## CuGaSiTe4 (I222)
hybrid DFT (HSE06) results
unit cell volume (Z = 2): 447.0 Å³
volume per atom: 31.93 Å³

## CsRbTeSe (No. 156)
hybrid DFT (HSE06) results
unit cell volume: 188.2 Å³
number of formula units Z: 1

## ScWP2 (P63/mmc)
r2SCAN+rVV10 results
unit cell volume (Z = 2): 130.4 Å³

## Sb2SeTe2 (R3m)
PBE+D3(BJ) results
unit cell volume (hexagonal axes, Z = 3): 440.6 Å³

## IrCoGeSi (No. 4)
DFT (r2SCAN) results
unit cell volume: 103.2 Å³
number of atoms in the cell: 8

## digold trioxide (Au₂O₃) (No. 43)
SevenNet-0+D3(BJ) (machine-learned potential) results
unit cell volume (Z = 8): 540.1 Å³
volume per atom: 13.50 Å³

## FeCu₂Pt₂Pd₄ (No. 44)
SevenNet-0 (machine-learned potential) results
unit cell volume (Z = 2): 257.5 Å³
volume per atom: 14.30 Å³

## In5AlN6 (P31m)
DFT (PBEsol) results
unit cell volume (Z = 1): 174.0 Å³
volume per atom: 14.50 Å³

## Hf₃Zr (No. 25)
DFT (PBEsol) results
unit cell volume: 87.33 Å³
number of atoms in the cell: 4

## Ti2Pt3 (C2/m)
MACE-MPA-0 (machine-learned potential) results
unit cell volume: 156.3 Å³
number of formula units Z: 2

## A15 Mo₃Sn
DFT-LDA results
unit cell volume (Z = 2): 127.6 Å³

## TiBr4 (Pa-3)
BEEF-vdW results
unit cell volume (40 atoms): 1667 Å³
volume per atom: 41.67 Å³

## Rb2Se (P-62m)
r2SCAN+rVV10 results
unit cell volume (9 atoms): 339.8 Å³

## HfMoN (No. 129)
DFT (PBEsol) results
unit cell volume (Z = 2): 77.45 Å³

## Na₂MnNiP₂ (No. 129)
DFT (r2SCAN) results
unit cell volume: 209.2 Å³
number of atoms in the cell: 12
volume per atom: 17.43 Å³

## potassium fluoride (KF) (No. 225)
DFT (PBEsol) results
unit cell volume (Z = 4): 148.3 Å³

## La₅Lu₃Hf₈O₂₈ (No. 160)
r2SCANh results
unit cell volume (hexagonal axes): 1779 Å³
number of formula units Z: 3

## Ag2ZnNiF7 (Imma)
PBE+U results
unit cell volume (44 atoms): 587.8 Å³

## germanium(IV) sulfide (GeS₂) (No. 122)
hybrid DFT (HSE06) results
unit cell volume (Z = 4): 296.1 Å³
volume per atom: 24.67 Å³

## LaMn₂GeSi (No. 107)
MS-PBEl results
unit cell volume: 176.4 Å³
number of atoms in the cell: 10
volume per atom: 17.64 Å³

## Cd₃BeS₂Te₂ (No. 25)
DFT (PBEsol) results
unit cell volume (8 atoms): 208.8 Å³

## CsAuMnTe₂ (No. 67)
r2SCAN+rVV10 results
remark: not the ground state
unit cell volume (Z = 4): 681.1 Å³
volume per atom: 34.06 Å³

## NiAgC4N4 (Cmcm)
r2SCAN+rVV10 results
unit cell volume: 632.9 Å³
number of formula units Z: 4

## In₇GaN₅Sb₃ (No. 160)
DFT (PBEsol) results
unit cell volume (hexagonal axes): 983.4 Å³
number of atoms in the cell: 48

## YCuAu₂ (No. 139)
BEEF-vdW results
unit cell volume (8 atoms): 159.6 Å³

## Na2RuVO6 (P1)
r2SCAN+U results
unit cell volume: 107.3 Å³
number of atoms in the cell: 10

## W3SnSe3Te5 (Pm)
r2SCAN+D3(BJ) results
unit cell volume (Z = 1): 299.9 Å³

## Mg₃B₂N₄ (No. 72)
DFT (r2SCAN) results
unit cell volume (36 atoms): 520.9 Å³
volume per atom: 14.47 Å³

## V₁₂GaGe₃ (No. 47)
DFT (r2SCAN) results
unit cell volume (Z = 1): 213.1 Å³

## In₂Ga₂N₃As (No. 25)
DFT (PBEsol) results
unit cell volume: 126.2 Å³
number of formula units Z: 1

## Y6Pt2Zn (Immm)
DFT (r2SCAN) results
unit cell volume (36 atoms): 937.1 Å³

## hafnium tritelluride (HfTe₃) (No. 11)
rVV10 results
unit cell volume: 242.1 Å³
number of atoms in the cell: 8
volume per atom: 30.27 Å³